HSE gives a (010)-oriented surface of orthorhombic Ti3Ru intermetallic in Immm, No. 71 (film 13.3 angstroms in thickness) a near-Fermi-level density of states (DOS, window half-width ≈ 0.2 eV) of 0.700 states/eV per atom.

HSE predicts that tetragonal HfRuIrSi2 (hafnium ruthenium iridium silicide) in I-4m2, No. 119 has a near-Fermi-level density of states (DOS, window half-width ≈ 0.2 eV) of 0.311 states/eV per atom, a VRH shear modulus G of 110.6 GPa, a polycrystalline Young's modulus (Hill) of 285.3 GPa, a C11 of 367.3 GPa, a C12 of 164.8 GPa and a C13 of 142.5 GPa.

HSE gives monoclinic InGa3AsSb3 in Cm, No. 8 (under an applied pressure of 6 GPa) a near-Fermi-level density of states (DOS, window half-width ≈ 0.2 eV) of 0.323 states/eV per atom.

GGA-PBEsol gives orthorhombic Ti3Pt2Cu2Al intermetallic in Pmm2, No. 25 a near-Fermi-level density of states (DOS, window half-width ≈ 0.2 eV) of 0.832 states/eV per atom.

r²SCAN gives Ti2V2C3N in R-3m a near-Fermi-level density of states (DOS, window half-width ≈ 0.2 eV) of 0.443 states/eV per atom.

DFT-LDA predicts that monoclinic Ba3Cu2Si4 (barium copper silicide) in C2/m, No. 12 has a near-Fermi-level density of states (DOS, window half-width ≈ 0.2 eV) of 0.601 states/eV per atom.

WC predicts that orthorhombic Sc3CuO (scandium copper oxide) in Cmcm, No. 63 (uniaxial [100] strain of -1%) has a near-Fermi-level density of states (DOS, window half-width ≈ 0.2 eV) of 0.866 states/eV per atom.

GGA-PBEsol gives rhombohedral CrB2 (chromium boride) in R-3m, No. 166 ((10-10) in-plane biaxial strain of +2.4%) a near-Fermi-level density of states (DOS, window half-width ≈ 0.2 eV) of 0.431 states/eV per atom, an elastic strain energy of 18.73 meV/atom and an average of the two in-plane principal stresses (tension taken as positive) of 15.63 GPa.

r²SCAN gives the (110) surface of CrRu2Zn in P4/mmm (4.1 Å film) a near-Fermi-level density of states (DOS, window half-width ≈ 0.2 eV) of 0.896 states/eV per atom.

optPBE-vdW predicts that monoclinic TaPt2Se4Te2 in C2/m, No. 12 has a near-Fermi-level density of states (DOS, window half-width ≈ 0.2 eV) of 0.751 states/eV per atom.

r²SCAN+D3(BJ) predicts that Hf2VS2Se4 in Cm (on the lattice of Hf2TaS2Se4) has a near-Fermi-level density of states (DOS, window half-width ≈ 0.2 eV) of 0.361 states/eV per atom, a spin polarisation near the Fermi level of 67.79 % and a maximum atom-resolved spin moment of 1.359 μB.

OFR2 predicts that a (101)-oriented surface of tetragonal MoPt3Cu2 intermetallic in P4/mmm, No. 123 (film 10.7 angstroms in thickness) has a near-Fermi-level density of states (DOS, window half-width ≈ 0.2 eV) of 0.702 states/eV per atom.

Experiment gives unstrained Fe3Si (DO3, Fm-3m) an ordered moment of 2.23 μB (for Fe, D site, 8 nearest Fe neighbours, neutron diffraction). HSE gives cubic Fe3Si (iron silicide) in Fm-3m, No. 225 (uniaxial [111] strain of -1.5%) a near-Fermi-level density of states (DOS, window half-width ≈ 0.2 eV) of 0.253 states/eV per atom, a spin polarisation near the Fermi level of -6.89 % and a maximum atom-resolved spin moment of 2.938 μB.

DFT-LDA predicts that rhombohedral PdAg2Sn4 intermetallic in R-3m, No. 166 has a near-Fermi-level density of states (DOS, window half-width ≈ 0.2 eV) of 0.453 states/eV per atom.

HSE06+D3(BJ) predicts that Bi2Te3-type In2Te3 (shear strain of +6.75% between the [1-100] and [11-20] directions) has a near-Fermi-level density of states (DOS, window half-width ≈ 0.2 eV) of 0.190 states/eV per atom, an elastic strain energy of 11.32 meV/atom and a stress in shear of 1.851 GPa.

r²SCAN gives rhombohedral Mg5Y intermetallic in R32, No. 155 a near-Fermi-level density of states (DOS, window half-width ≈ 0.2 eV) of 0.585 states/eV per atom.